First-principles data

| formula | method | remark | result |
|---|---|---|---|
| Fm-3m HoTe(100) on Pm-3m Cu3Au(100) | r2SCAN+rVV10 | - | work of separation 1.58 J/m²; shortest distance across 2.64 Å; contact potential -1.40 eV |
| tetragonal BaSrTi₂O₆ (110) [perovskite (100)]/rhombohedral BiI₃ (011̄2) junction | r2SCAN+rVV10 | - | work of separation 0.47 J/m²; shortest distance across 2.42 Å; interface dipole -0.93 eV |
| tetragonal Nb₅Se₄ (110)/rhombohedral MoS₂ (0001) junction | r2SCAN+rVV10 | this method failed a lab check: work of separation | work of separation 0.48 J/m² |
| cubic SrF₂ (111)/rhombohedral NaYS₂ (0001) junction | r2SCAN+rVV10 | - | work of separation 0.433 J/m²; shortest distance across 2.37 Å; interface dipole 0.943 eV |
| cubic LuRh₂ (100)/C49 ZrSi₂ (010) junction | r2SCAN+rVV10 | - | work of separation 4.82 J/m²; shortest distance across 2.32 Å; contact potential -1.01 eV |
| tetragonal Mo₃B₂ (110)/cubic CdSe (110) junction, lattice match 2 | r2SCAN+rVV10 | this method failed a lab check: work of separation | work of separation 2.28 J/m² |
| face-centered cubic Au (100)/SnSe (010) (Cmcm) junction | r2SCAN+rVV10 | this method failed a lab check: work of separation | work of separation 1.24 J/m² |
| Cu (111) on a HfN (001) substrate | r2SCAN+rVV10 | - | work of separation 2.86 J/m²; work of adhesion (at most twice the metal's surface energy) 2.86 J/m²; contact angle 57.2 degrees; spacing 2.36 Å |
| bilayer Ti2PS2 | r2SCAN+rVV10 | this method failed a lab check: work of separation | work of separation 0.371 J/m² |
| Cmcm ZrSi2(010) on P-3m1 ZrSe2(0001) | r2SCAN+rVV10 | this method failed a lab check: work of separation | work of separation 1.38 J/m² |
| hexagonal Mo₂GaC (0001)/anticotunnite Cs₂S (100) junction | r2SCAN+rVV10 | this method failed a lab check: work of separation | work of separation 0.372 J/m² |
| Fm-3m BaF2(111) on Fm-3m K2S(111) | r2SCAN+rVV10 | - | work of separation 0.225 J/m²; shortest distance across 2.64 Å; interface dipole 0.292 eV |
| cubic YN (100)/t-ZrO₂ (001) junction | r2SCAN+rVV10 | - | work of separation 1.79 J/m²; shortest distance across 2.19 Å; interface dipole -1.92 eV |
| orthorhombic FeP₂ (001)/palmierite-type Sr₃V₂O₈ (0001) junction, lattice match 2 | r2SCAN+rVV10 | - | work of separation 1.03 J/m²; shortest distance across 1.92 Å; interface dipole 2.75 eV |
| body-centered cubic Na (110)/tetragonal AgInSe₂ (110) junction | r2SCAN+rVV10 | this method failed a lab check: work of separation | work of separation 1.20 J/m² |
| rhombohedral Al₂O₃ (0001)/palmierite-type Sr₃V₂O₈ (0001) junction | r2SCAN+rVV10 | - | work of separation 1.92 J/m²; shortest distance across 1.79 Å; interface dipole 2.23 eV |
| CsCl-type TiRe (110)/tetragonal CdZnTe₂ (100) [zincblende (110)] junction | r2SCAN+rVV10 | this method failed a lab check: work of separation | work of separation 2.15 J/m² |
| trigonal Ge₂As₂Te₅ (0001)/trigonal SrMg₂Bi₂ (0001) junction | r2SCAN+rVV10 | - | work of separation 0.52 J/m²; shortest distance across 2.94 Å |
| cubic CoSi₂ (110)/cubic SrTiO₃ (110) junction | r2SCAN+rVV10 | this method failed a lab check: work of separation | work of separation 2.02 J/m² |
| Ta (110) on a Ta₂O₅ (100) substrate | r2SCAN+rVV10 | this method failed a lab check: a work of adhesion's change between two substrates | work of separation 2.47 J/m²; work of adhesion (at most twice the metal's surface energy) 2.47 J/m²; contact angle 97.9 degrees |
| cubic ScPd₃ (100)/monoclinic ZrO₂ (111) junction | r2SCAN+rVV10 | this method failed a lab check: work of separation | work of separation 1.70 J/m² |
| tetragonal CaO₂ (001)/cubic K₂SnCl₆ (100) junction | r2SCAN+rVV10 | - | work of separation 0.19 J/m²; shortest distance across 2.75 Å; interface dipole 0.21 eV |
| F-43m AlSb(111)B on R-3m Sb2Te2Se(0001) | r2SCAN+rVV10 | - | work of separation 0.482 J/m²; shortest distance across 3.04 Å; interface dipole 0.238 eV |
| R-3m Ba2NF(10-14) on Fd-3m Si(110), fit 3 | r2SCAN+rVV10 | - | work of separation 1.61 J/m²; shortest distance across 1.68 Å; interface dipole -3.18 eV |
| FeB-type ZrGe (110)/α-W (110) junction | r2SCAN+rVV10 | - | work of separation 3.80 J/m²; shortest distance across 2.55 Å; contact potential -1.02 eV |
| P21/m Ta2Se3(10-1) on Fm-3m Rb2Te(110) | r2SCAN+rVV10 | this method failed a lab check: work of separation | work of separation 0.393 J/m² |
| cubic LaN (100)/trigonal BaSb₂O₆ (101̄2) junction | r2SCAN+rVV10 | - | work of separation 1.42 J/m²; shortest distance across 2.02 Å; interface dipole -1.58 eV |
| CrB-type TaB (111)/cubic Ba₃SnO (100) junction, lattice match 3 | r2SCAN+rVV10 | - | work of separation 1.80 J/m²; shortest distance across 1.96 Å; contact potential 1.73 eV |
| Pm-3m PrMg(100) on P42/nmc ZrO2(001) | r2SCAN+rVV10 | this method failed a lab check: work of separation | work of separation 1.54 J/m² |
| cubic TaN (100)/tetragonal Cr₅B₃ (112) junction | r2SCAN+rVV10 | - | work of separation 4.16 J/m²; shortest distance across 1.93 Å; contact potential -2.00 eV |
| R-3m PtCoO2(01-12) on P42/ncm AuBr(001) | r2SCAN+rVV10 | this method failed a lab check: work of separation | work of separation 0.38 J/m² |
| P6/mmm MgB2(10-11) on P63/mmc BN(0001) | r2SCAN+rVV10 | this method failed a lab check: work of separation | work of separation 0.40 J/m² |